First-principles data

SrCaCu4Ge2 in P-6m2, hexagonal / r²SCAN / interband imaginary permittivity ε″ at 0.5 eV: 30 / interband imaginary permittivity ε″ at 0.75 eV: 19 / interband imaginary permittivity ε″ at 1 eV: 13 / interband imaginary permittivity ε″ at 1.25 eV: 14 / interband imaginary permittivity ε″ at 1.5 eV: 13 / interband imaginary permittivity ε″ at 2 eV: 12
hexagonal Tm(10-11) grown on orthorhombic Sr2Sn(001) / r2SCAN+rVV10 (remark: this method failed a lab check: work of separation) / work of separation (WoS): 1.36 J/m2
La6AsTe3S2 in C2/m / r2SCAN+rVV10 / mean energy of the filled arsenic 4p states measured from the Fermi level: -2.76 eV / 5s-projected electron count per Te site in the occupied bands: 1.6 / mean energy of the filled tellurium 5s states measured from the Fermi level: -11.94 eV / 5p-projected electron count per Te site in the occupied bands: 4.4 / mean energy of the filled tellurium 5p states measured from the Fermi level: -3.62 eV / 3p-projected electron count per S site in the occupied bands: 4.5
Cu3GeBr2F6 in C2/m, monoclinic / r2SCAN+U / 4p-projected electron count per Br site in the occupied bands: 5.4 / mean energy of the filled bromine 4p states measured from the Fermi level: -3.23 eV / 2p-projected electron count per F site in the occupied bands: 5.6 / mean energy of the filled fluorine 2p states measured from the Fermi level: -4.91 eV
CaAgBi in P63mc, hexagonal / HSE06 with spin–orbit coupling / relaxation-time-normalized electrical conductivity of the undoped crystal parallel to the a axis at 300 K: 13 ×10¹⁸ per Ω m s / relaxation-time-normalized electrical conductivity of the undoped crystal parallel to the a axis at 600 K: 16 ×10¹⁸ per Ω m s / relaxation-time-normalized electrical conductivity of the undoped crystal parallel to the a axis at 900 K: 19 ×10¹⁸ per Ω m s / intrinsic c-axis conductivity normalised by the relaxation time τ at 300 K: 7.7 ×10¹⁸ per Ω m s / intrinsic c-axis conductivity normalised by the relaxation time τ at 600 K: 9.1 ×10¹⁸ per Ω m s / intrinsic c-axis conductivity normalised by the relaxation time τ at 900 K: 11 ×10¹⁸ per Ω m s
Eu2VO4(SO4) in I-4m2, tetragonal / r²SCAN / ρ_calc: 5.09 g/cm3
Co4P4TeSe3 in Pc / PBEsol / hole effective mass (harmonic mean over directions): 0.524 m_0 / Hill shear modulus: 106.5 GPa / Young's modulus (Voigt–Reuss–Hill average): 257.6 GPa / highest Gamma-point phonon wavenumber of the calculated cell: 451.6 1/cm / energy relative to the composition-weighted average of CoPSe and CoPTe in their Pbca forms: 20.55 meV/atom / Poisson's ratio (Hill): 0.209
margarosanite (Ca2PbSi3O9) / r²SCAN / elastic tensor component C44: 27.1 GPa / elastic tensor component C55: 33.6 GPa / elastic tensor component C66: 49.4 GPa / elastic tensor component C14: -4.6 GPa / elastic tensor component C15: -7.9 GPa / elastic tensor component C16: -11.9 GPa
Sc3VRu4 in P4/mmm, tetragonal / r²SCAN / real part ε1 of the complex permittivity for 633 nm light: 3.4 / Im(ε) at 633 nm: 25
LaCoSn5 in P4/mmm, tetragonal / r²SCAN / mean Bader charge on lanthanum atoms: 1.36 e / mean Bader charge on cobalt atoms: -0.27 e / mean Bader charge on tin atoms: -0.22 e
cubic elpasolite Cs2KMnF6 / PBE+D3 / net magnetic moment μ: 0.4 μB/atom
orthorhombic ScGe(010) grown on trigonal CaO2H2(0001) / r2SCAN+rVV10 (remark: this method failed a lab check: work of separation) / work of separation (WoS): 0.650 J/m2
C20H8CoN6S8 in P-1, triclinic / r2SCAN+rVV10 / bulk modulus: 13 GPa
PuZn2 in Fd-3m, cubic / r²SCAN / plasma frequency: 2.43 eV / root-mean-square Fermi velocity: 2.40 ×10⁵ m/s / electrical resistivity times electron MFP: 23.6 ×10⁻¹⁶ Ω m²
WMo3Te2Se6 in P-6m2, hexagonal, at 600 K / r2SCAN+rVV10 / lattice contribution to the thermal conductivity parallel to a: 20 W m-1 K-1 / b-axis lattice thermal conductivity: 20 W m-1 K-1 / c-axis lattice thermal conductivity: 0.49 W m-1 K-1
Fe2(SeO4)3 in R-3, rhombohedral / r2SCAN+U shifted to the HSE06 gap / direct-transition absorption onset at α = 1 × 10⁴ cm⁻¹: 4.01 eV / calculated offset of the absorption onset above the band gap: 0.05 eV / direct-transition absorption onset at α = 10 × 10⁴ cm⁻¹: 4.15 eV / direct absorption coefficient at 589 nm: 0.00 per μm / maximum theoretical PV efficiency for a 0.5-micrometer-thick absorber (direct absorption only): 0.0 %
Sc2RhZn in Pmma, orthorhombic / r²SCAN / bare intraband plasma frequency ħω_p: 4.15 eV / minimum Drude plasma frequency over polarization directions: 3.21 eV / lowest-energy plasmon: 12.88 eV / plasmonic figure of merit −ε′/ε″ at 633 nm: 0.31 / solar absorptance at zero transmittance: 43 % / visible light transmission (VLT) through a 10 nm film: 39 %
CaMo2O4 in Pnma / r2SCAN+U / EFG Vzz (Ca): -0.51 ×10²¹ V/m² / quadrupole asymmetry parameter for calcium: 0.71 / magnitude of e²qQ/h at the Ca site: 0.505 MHz / highest nuclear quadrupole resonance frequency of calcium: 0.102 MHz
Pd(NO3)2 in P21/c, monoclinic, fluorine-for-oxygen substitution (FO), site 4e at 0.03 0.19 0.21 / r2SCAN+rVV10 with HSE06 band edges (remark: further charges may be stable) / no. of unpaired e⁻ (charge 0): 1 / no. of unpaired e⁻ (charge -1): 0.00
K2BaCd2Te4 in C2/m, monoclinic / r2SCAN+rVV10 / calculated direct gap Eg^dir: 1.68 eV / calculated band gap in the presence of spin-orbit coupling: 1.46 eV
tetragonal Pt2Si(100) contact to cubic PbSe(100) / r2SCAN+rVV10 with HSE06 band edges (remark: this method failed a lab check: a barrier's change between two metals on one substrate) / Schottky barrier height for holes: 0.23 eV
CaNiPdAs2 in I-4m2 / r²SCAN / average Bader volume per Ca atom: 13.6 Å^3 / average Bader volume per Ni atom: 14.2 Å^3 / average Bader volume per Pd atom: 18.8 Å^3 / average Bader volume per As atom: 21.0 Å^3
LaYPt2Ga2 in P-3m1, (01-12) surface, ending in Pt over Ga / r²SCAN / work function φ: 3.0 eV
Y2TeSe2 in Immm, orthorhombic, missing yttrium atom (VY) / r2SCAN+rVV10 with HSE06 band edges / ZPL of the conduction-band-to-defect transition (initial charge state -2): 1.16 eV / relaxation energy E_rel (electron capture, initial charge -2): 0.40 eV / mean energy of the phonons coupled to electron capture by a center of charge -2: 19 meV / Huang–Rhys factor S (lower bound, electron capture, q = -2): 20.7 / classical barrier for nonradiative electron capture in the -2 charge state: 0.36 eV / peak photon energy emitted if electron capture by the -2 charge state is radiative: 0.76 eV